First-principles data

Within r2SCAN meta-GGA, A15 Fe is found to have a bulk elastic modulus of 167 GPa. Experimentally, Fe (Im-3m) has a bulk modulus of 170 GPa (isothermal).
Within r²SCAN+U, HoCuO3 (Pnma) is found to have a bulk elastic modulus of 149 GPa.